Calculations on Au2SrY in P4/mmm with r2SCAN yield a wavelength (dip in reflectance) of 480 nm and a reflectance (dip in reflectance) of 29 %.
Calculations on Al3ErNi2 in P6/mmm with r2SCAN yield a wavelength (dip in reflectance) of 440 nm and a reflectance (dip in reflectance) of 41 %.